Computed values

Q: What does DFT (r2SCAN) give for tetragonal Pr2Mn2O3Se2 (space group I4/mmm, tetragonal)?
A: The rms displacement at 298 K (Pr, c) is 0.091 Å, the rms displacement at 298 K (Pr, perpendicular to c) is 0.072 Å, the rms displacement at 298 K (Mn, c) is 0.173 Å, the rms displacement at 298 K (Mn, perpendicular to c) is 0.093 Å, the rms displacement at 298 K (O, c) is 0.159 Å and the rms displacement at 298 K (O, perpendicular to c) is 0.076 Å.

Q: What does DFT (r2SCAN) give for rhombohedral Zr2MoAl3 (space group R-3m, rhombohedral)?
A: The volume is 17.9 Å³ per atom.

Task: estimate the DFT-PBEsol result for tetragonal Cs2GeI4 (space group I4/mmm, tetragonal).
Answer: bulk modulus 14 GPa

Task: estimate the DFT (r2SCAN) result for triclinic LiPu4F10 (space group P-1, triclinic).
Answer: volume 15.3 Å³ per atom